Simulation summary

| crystal | space group | method | result |
|---|---|---|---|
| tetragonal BaMnPF | P4/nmm, no. 129 | r2SCAN meta-GGA | cell volume V 165.3 Å³; number of atoms in the cell 8 |
| tetragonal HfTiPd4 | P4_2/mmc, no. 131 | PET-OMat-S (machine-learned potential) | volume of the unit cell 392.6 Å³; number of formula units Z 4; volume per atom 16.36 Å³ |
| TiMo | Pm-3m | r2SCAN meta-GGA | cell volume 31.36 Å³; number of formula units Z 1 |
| monoclinic Au8InSn2 | C2/m, no. 12 | DFT (PBEsol) | unit-cell volume (Z = 2) 408.1 Å³ |
| trigonal Al3N2As | P3m1, no. 156 | DFT (PBEsol) | cell volume V 81.17 Å³; number of formula units Z 1 |
| tetragonal XeF2 | I4/mmm, no. 139 | r2SCAN+D3(BJ) | unit cell volume (6 atoms) 125.3 Å³ |
| TaNb | Fd-3m | DFT-LDA | cell volume 274.0 Å³; number of atoms in the cell 16 |
| tetragonal ordered Hg0.25Cd0.75O | I-42m, no. 121 | r2SCANh | unit-cell volume 264.0 Å³; number of atoms in the cell 16 |
| hexagonal Zr2NiAsP | P6_3/mmc, no. 194 | r2SCAN meta-GGA | cell volume V 167.2 Å³; number of atoms in the cell 10 |
| hexagonal YTeH | P6_3/mmc, no. 194 | WC | unit cell volume 114.4 Å³; number of formula units Z 2 |
| orthorhombic KIO3 | Pmn2_1, no. 31 | mBEEF | cell volume V (Z = 2) 184.0 Å³ |
| monoclinic In2ZnSiN4 | Pm, no. 6 | SCAN+rVV10 | unit cell volume (8 atoms) 103.6 Å³; volume per atom 12.95 Å³ |
| hexagonal ScCo6P4 | P-6m2, no. 187 | DFT (PBE) | volume of the unit cell (Z = 1) 126.1 Å³ |
| monoclinic Al3SiP2ON7 | Pm, no. 6 | r2SCAN meta-GGA | conventional cell volume (14 atoms) 150.9 Å³ |
| tetragonal Gd2YAl3Si2O10N2 | I4_1/a, no. 88 | r2SCAN meta-GGA | unit cell volume 1741 Å³; number of atoms in the cell 160; volume per atom 10.88 Å³ |
| rhombohedral ordered Bi2Se0.5Te2.5 | R-3m, no. 166 | r2SCAN+rVV10 | cell volume (hexagonal axes) 1018 Å³; number of atoms in the cell 30; volume per atom 33.94 Å³ |
| fcc Ni | - | r2SCAN meta-GGA | cell volume (4 atoms) 42.08 Å³ |
| orthorhombic LiAlNb2O6 | Pmm2, no. 25 | MACE-MPA-0 (machine-learned potential) | unit cell volume (Z = 1) 121.6 Å³ |
| wurtzite CuI | P6_3mc, no. 186 | PBE+D4 | volume of the unit cell (4 atoms) 110.4 Å³ |
| Sb2V2P3Cl3 | Pmm2 | DFT (PBEsol) | unit cell volume (Z = 1) 215.3 Å³ |
| orthorhombic Nb3Ag5 | Cmmm, no. 65 | r2SCAN meta-GGA | cell volume 284.5 Å³; number of atoms in the cell 16 |
| cubic PbMnO3 | Pm-3m, no. 221 | r2SCAN meta-GGA | unit cell volume 56.05 Å³; number of formula units Z 1 |
| rhombohedral Sb10Se3 | R-3m, no. 166 | r2SCAN+D4 | volume of the conventional unit cell (hexagonal axes) 1158 Å³; number of formula units Z 3 |
| trigonal CaMg2P2 | P-3m1, no. 164 | r2SCAN+rVV10 | volume of the conventional unit cell 106.9 Å³; number of atoms in the cell 5; volume per atom 21.38 Å³ |